Calculated properties

Task: estimate the r2SCAN+rVV10 result for rhombohedral GeTe(11-20) covered by orthorhombic GeS(001).
Answer: W_sep 0.33 J/m², minimum distance across the interface d_min 2.64 Å and interface dipole (ID) 0.07 eV

Task: estimate the r2SCAN+rVV10 result for F-43m InAs(110) on Fm-3m HfO2(110).
Answer: W_sep 0.93 J/m², minimum distance across the interface d_min 2.05 Å and interface dipole (ID) 1.23 eV

Q: What does r2SCAN+rVV10 give for ζ-Fe2N-type W2C(010) covered by hexagonal TaB2(0001)?
A: The W_sep is 5.68 J/m², the minimum distance across the interface d_min is 2.16 Å and the contact potential difference is 0.17 eV.

Q: What does r2SCAN+rVV10 give for rhombohedral AlF3(01-12) covered by orthorhombic FeAl6(111) (remark: this method failed a lab check: work of separation)?
A: The W_sep is 0.636 J/m².

Q: What does r2SCAN+rVV10 give for CuAu(101) bonded to polar orthorhombic hafnia-structured ZrO2(100) (remark: this method failed a lab check: a work of adhesion's change between two substrates)?
A: The W_sep is 0.86 J/m², the work of adhesion (limited to the metal's work of cohesion) is 0.86 J/m² and the contact angle is 113 degrees.

Task: estimate the r2SCAN+rVV10 result for hexagonal BN(0001) covered by orthorhombic Ca3GeO(110).
Answer: W_sep 0.492 J/m², minimum distance across the interface d_min 1.49 Å and interface dipole (ID) 0.442 eV

Task: estimate the r2SCAN+rVV10 result for trirutile ZnSb2O6(100) covered by tetragonal FeF2(001).
Answer: W_sep 1.42 J/m², minimum distance across the interface d_min 1.86 Å and interface dipole (ID) -2.31 eV

Task: estimate the r2SCAN+rVV10 result for tetragonal SnO(001) covered by orthorhombic YCuS2(101).
Answer: W_sep 0.48 J/m², minimum distance across the interface d_min 2.58 Å and interface dipole (ID) 0.58 eV